{"compound": "Bi3TcO7 (bismuth technetium oxide)", "space_group": "P21", "method": "r2SCAN", "formation energy [eV per atom]": -1.38}
{"compound": "Sc6Zn5In", "space_group": "Immm", "method": "r2SCAN", "states at the Fermi level [per eV per atom]": 0.74}
{"compound": "C16H18Cu3N2O18P4", "space_group": "P-1", "method": "HSE06", "calculated least direct gap [eV]": 4.00}
{"compound": "HgGa2Br6 (mercury gallium bromide)", "space_group": "C2/c", "method": "r2SCAN+rVV10", "nearest neighbours (Ga–Br) [Å]": 2.26, "nearest neighbours (Hg–Hg) [Å]": 3.20}
{"compound": "In4AlP3Sb2(100) surface", "space_group": "I-4m2", "system": "t_film = 4.3 Å", "method": "r2SCAN+D3(BJ)-ATM", "surface electron affinity [eV]": 3.71}
{"compound": "GeV2O7", "space_group": "Cmmm", "method": "r2SCAN+rVV10", "net magnetic moment [μB per atom]": 0.00}
{"compound": "NaSmP2S6", "space_group": "P21/c", "method": "r2SCAN", "remark": "4f levels left out", "energy above hull [meV/atom]": 0.0, "density [g/cm³]": 3.19}
{"compound": "TlS2IO8", "space_group": "C2/m", "method": "HSE06", "calculated band gap [eV]": 3.99}
{"compound": "MgGa2SiAs4", "space_group": "I-42m", "method": "DD-r2SCANH", "calculated band gap [eV]": 1.63}
{"compound": "Na2SrCeF8", "space_group": "I-4m2", "method": "r2SCAN", "field gradient Vzz (F) [×10²¹ V/m²]": 3.70, "field gradient's asymmetry (F)": 0.11}
{"compound": "fergusonite LuNbO4", "space_group": "C2/c", "method": "GW (G0W0@r2SCAN)", "calculated least direct gap [eV]": 5.81, "quasiparticle weight at valence top": 0.77, "quasiparticle weight at conduction bottom": 0.80, "calculated band gap with spin-orbit coupling [eV]": 5.69, "calculated least direct gap with spin-orbit coupling [eV]": 5.78}
{"compound": "TiRh intermetallic", "space_group": "P4/mmm", "method": "TM", "remark": "doubtful: the average over energy may be far from the value at the Fermi level itself, and can even change the other way", "density of states within about 0.2 eV of the Fermi level [states/eV per atom]": 1.221}
{"compound": "ZnCo2Se4 (zinc cobalt selenide)", "space_group": "Fd-3m", "system": "holes", "method": "r2SCAN + SOC", "remark": "The undoped crystal's own electrons and holes change the coefficient by 10 μV/K or more up to 10¹⁸ per cm³ at 300 K, up to 10²⁰ at 600 K and up to 10²⁰ at 900 K, and the second set's often at heavier doping and lower temperature too. Those values, of which some even have their sign reversed, hang on the gap, and on giving electrons and holes the same relaxation time. r2SCAN usually makes a gap too narrow. HSE06 gives these bands a gap of 0.91 eV", "highest power factor over relaxation time (300 K) [×10¹⁰ W/(m K² s)]": 8.7, "highest power factor over relaxation time (600 K) [×10¹⁰ W/(m K² s)]": 21, "highest power factor over relaxation time (900 K) [×10¹⁰ W/(m K² s)]": 31}
{"compound": "Rh4AuGa3 intermetallic", "space_group": "P4/mmm", "method": "r2SCAN", "field gradient Vzz (Rh) [×10²¹ V/m²]": -3.55, "field gradient's asymmetry (Rh)": 0.61}
{"compound": "Hf2Ni intermetallic", "space_group": "I4/mcm", "method": "r2SCAN", "superconducting temperature at other mu star (0.10) [K]": 0.15, "superconducting temperature at other mu star (0.16) [K]": 0.00}
{"compound": "C3ClN", "space_group": "P21/m", "method": "LDA", "remark": "doubtful", "hole mass (harmonic mean over directions) [m_e]": 1.766}